r2SCANh predicts that tetragonal As32 Be16 Ge15 Sb1 in P-4, #81 has a calculated density of 4.92 g/cm³ and an energy relative to competing phases of 22 meV per atom.
DFT (r2SCAN) predicts that rhombohedral Al7 Cu2 Hf3 in R-3m, #166 has a free-carrier plasma energy without interband screening of 3.13 eV, a lowest principal unscreened plasma frequency of 2.77 eV, a lowest plasmon excitation energy of 16.73 eV, a percentage of solar radiation absorbed by an opaque slab of 40 %, a luminous transmittance of a 10 nm thick film of 16 % and a width of the hyperbolic region of 0.00 eV.
r2SCAN+rVV10 predicts that monoclinic As2 La6 P3 S1 in C2/m, #12 has a maximum ρλ over the transport axes of 49.4 ×10⁻¹⁶ Ω m².
DFT (r2SCAN) predicts that tetragonal Ir1 O5 Rb4 in I4, #79 has a nearest-neighbour Ir–O distance of 1.85 Å and a nearest-neighbour Rb–O distance of 2.75 Å.
WC gives fluorite-type PtSn2 in Fm-3m, #225 an electronic density of states near the Fermi level (within about 0.2 eV) of 0.353 states/eV per atom and a mean Fermi speed of 8.778 10⁵ m/s.
DFT (r2SCAN) predicts that tetragonal Au5 Mn1 Sb1 in P4/mmm, #123 has a total DOS at the Fermi energy calculated with SOC of 0.42 per eV per atom.
DFT (r2SCAN) predicts that monoclinic C3 Nb4 P3 Zr2 in C2/c, #15 has a plasma frequency ω_p of 3.40 eV, a square root of the mean-square Fermi velocity of 5.01 ×10⁵ m/s, a ρλ of 22.1 ×10⁻¹⁶ Ω m², a lowest free-carrier plasma energy of 3.16 eV, a largest intraband plasma frequency of 3.51 eV and a resistivity scaling figure of merit ρλ for the best axis of 20.4 ×10⁻¹⁶ Ω m².
DFT (r2SCAN) predicts that Cs4Rb3NaF8 in R-3m has a nearest-neighbour Na–F distance of 2.64 Å, a nearest-neighbour Rb–F distance of 2.79 Å and a nearest-neighbour Cs–F distance of 2.93 Å.